DFT results

At the r²SCAN level, SSc3Se3 in I4132 shows a colour CIELAB (L*) of 62, a colour CIELAB (a*) of -9, a colour CIELAB (b*) of -1 and a colour CIELAB (C*) of 9.
At the r²SCAN level, B2Mn3Nb in P6/mmm shows a colour CIELAB (L*) of 77, a colour CIELAB (a*) of 4, a colour CIELAB (b*) of 1 and a colour CIELAB (C*) of 4.
According to r²SCAN, PtRhY2 in Fm-3m has a colour CIELAB (L*) of 74, a colour CIELAB (a*) of 3, a colour CIELAB (b*) of 11 and a colour CIELAB (C*) of 11.
According to r2SCAN+rVV10, Hf4SnTe5 in C2/m has a colour CIELAB (L*) of 69, a colour CIELAB (a*) of 1, a colour CIELAB (b*) of 2 and a colour CIELAB (C*) of 2.